compound, symmetry, functional, result
InGaO3, R3c, DFT (PBEsol), "volume of the unit cell (hexagonal axes, Z = 6) 331.8 Å³"
SnAlRu3Y, P-6m2, r2SCAN meta-GGA, volume of the unit cell (6 atoms) 108.9 Å³
PdTeICl, P-1, rev-vdW-DF2, volume of the unit cell 213.0 Å³; number of formula units Z 2; volume per atom 26.62 Å³
CaBaRbTeO5F, P4/nmm, r2SCAN meta-GGA, unit cell volume (Z = 2) 304.2 Å³